DFT results

formula	space group	case	theory	result
Nb2Li2SeS3	P3m1, no. 156	absolute temperature 300 K	r2SCAN	median speed (heat carriers along the worst direction) 2.5 km/s; median lifetime (heat carriers along the worst direction) 17 ps
AlAsO4	P3121	at 300 K	r2SCAN	median speed (heat carriers along the best direction) 2.4 km/s; median lifetime (heat carriers along the best direction) 12 ps
ZnMnLa2As2O2	P-4m2, no. 115	absolute temperature 300 K	r2SCAN	median speed (heat carriers along the best direction) 1.8 km/s; median lifetime (heat carriers along the best direction) 13 ps
K2SmMoO8P	Ibca, no. 73	absolute temperature 300 K	r2SCAN	median speed (heat carriers) 1.4 km/s
V4Cs2O9	P42/m, no. 84	absolute temperature 300 K	r2SCAN+U	median speed (heat carriers along the worst direction) 1.3 km/s; median lifetime (heat carriers along the worst direction) 6.6 ps
CrRb2F5	Pnma, no. 62	absolute temperature 300 K	r2SCAN+U	median speed (heat carriers along the worst direction) 1.6 km/s; median lifetime (heat carriers along the worst direction) 4.7 ps
SrSbO2Cl	Cmcm	at 300 K	r2SCAN	median speed (heat carriers along the best direction) 2.4 km/s; median lifetime (heat carriers along the best direction) 7.5 ps
TiCsBr3	C2/m, no. 12	absolute temperature 300 K	r2SCAN+U+rVV10	median speed (heat carriers along the worst direction) 1.2 km/s; median lifetime (heat carriers along the worst direction) 4.8 ps
VCuAgO4	I-4, no. 82	absolute temperature 300 K	r2SCAN	median speed (heat carriers along the best direction) 1.7 km/s; median lifetime (heat carriers along the best direction) 2.5 ps
Bi2SmO4Br	P4/mmm, no. 123	absolute temperature 600 K	r2SCAN	median speed (heat carriers along the worst direction) 1.6 km/s; median lifetime (heat carriers along the worst direction) 26 ps
MgCuO2	I41/amd, no. 141	absolute temperature 600 K	r2SCAN	median speed (heat carriers along the worst direction) 2.4 km/s; median lifetime (heat carriers along the worst direction) 7.0 ps
BiZnBa2As	P21/m, no. 11	absolute temperature 300 K	r2SCAN+rVV10	median speed (heat carriers along the best direction) 1.3 km/s; median lifetime (heat carriers along the best direction) 11 ps
W2N	P63/mmc	at 300 K	r2SCAN	median speed (heat carriers along the worst direction) 1.9 km/s; median lifetime (heat carriers along the worst direction) 56 ps
Ga2CaBa2As4	C2/m, no. 12	absolute temperature 300 K	r2SCAN+rVV10	median speed (heat carriers along the best direction) 1.4 km/s; median lifetime (heat carriers along the best direction) 8.0 ps
VAlInF6	P312, no. 149	absolute temperature 300 K	r2SCAN+U	median speed (heat carriers along the worst direction) 1.3 km/s; median lifetime (heat carriers along the worst direction) 3.2 ps
As2Se2S	C2/m	at 300 K	r2SCAN+rVV10	median speed (heat carriers along the worst direction) 1.2 km/s; median lifetime (heat carriers along the worst direction) 18 ps